According to r²SCAN, Mn2 Ni2 Sb1 Si1 [I$\bar{4}$2d, no. 122] has a magnetization M of 1.21 μB per atom.
According to LDA, YAlN2 [P3m1] (+3% biaxial strain in the (0001) plane) has an average electron effective mass of 0.23 m0.
At the PBE level, chromium orthoniobate (CrNbO$_{4}$) [I4$_{1}$md, no. 109] shows a mass per unit volume of 5.24 g cm⁻³, a decomposition energy ΔE$_{d}$ (compound minus competing phases) of 19 meV/atom and an energy of cohesion of 6.29 eV atom⁻¹.
At the HSE06 level, F2 O2 Tl1 V1 [Ama2, no. 40] shows a calculated energy gap of 2.81 eV.
According to PBEsol, La1 O2 Rb1 [R$\bar{3}$m, no. 166] has a lowest optical-branch frequency at the BZ center (negative for an imaginary mode) of 62.15 cm-1, an average lattice thermal conductivity at room temperature of 4.485 W/m·K, a κ$_{ph}$(300 K) perpendicular to the c axis of 5.544 W/m·K, a c-axis component of the lattice thermal conductivity tensor at room temperature of 2.368 W/m·K and a directionally averaged lattice thermal conductivity at room temperature without isotope scattering of 4.505 W/m·K.
At the r2SCAN+U fit to orders, mean field level, F4 Mn1 Rb1 [P4/mbm, no. 127] (transition: Curie) shows a T$_{C}$^MFA (total-energy mapping) of 231 K.
At the PBEsol level, C2 Co1 Na1 O6 [R$\bar{3}$, no. 148] shows an E$_{f}$ of -1.45 eV atom⁻¹.
At the r2SCAN+U level, Cr1 F6 Fe1 [Fm$\bar{3}$m, no. 225] shows a site magnetic moment (max.) of 4.11 μ_B, a J$_{s}$ of 0.21 T and an energy gain of the FM state over the most stable alternative spin configuration of -5.2 meV per magnetic atom.
According to PBEsol barriers and modes in the five-frequency model, solute Tl in host Cu (T = 480 °C, +1.5 GPa applied) (remark: positive pressure is hydrostatic tension) has a base-10 logarithm of the solute diffusivity D in cm²/s of -13.41.
At the AM05 level, C1 Mo1 N1 Ta1 [P3m1, no. 156] shows a N(E) within ~0.2 eV of E$_{F}$ of 0.259 states/eV per atom and an average Fermi velocity of 3.739 10⁵ m/s.
At the r²SCAN level, As1 Ba4 Li1 Se3 [P3m1, no. 156] shows a first-step mass loss due to Se release of 27.3 %.
According to PBEsol, ordered NaI$_{0.25}$Cl$_{0.75}$ [Pm$\bar{3}$m, no. 221] has an E$_{f}$ of -1.69 eV atom⁻¹.
According to r²SCAN, Sr1 Yb1 [Fd$\bar{3}$m, no. 227] has a mass per unit volume of 4.85 g cm⁻³, an energy of cohesion of 1.81 eV atom⁻¹ and a density of states at the Fermi level of 1.04 per eV per atom.
At the r²SCAN level, As4 Ba1 K1 Rh4 [Cmmm, no. 65] shows an E$_{f}$ of -0.83 eV atom⁻¹.
According to HSE06, ordered BiBr$_{1.5}$Cl$_{1.5}$ [R32, no. 155] has a calculated energy gap of 2.67 eV.
According to PBEsol, Ga1 Ge1 Mo1 [I4mm, no. 107] has an ω$_{log}$ of 17.6 meV, a clean-limit London penetration depth of 61 nm, a coherence length ξ of the defect-free superconductor of 300 nm, a Fermi-surface variation of the superconducting energy gap Δ of 52 % and a λ⟨ω²⟩ of 193 meV².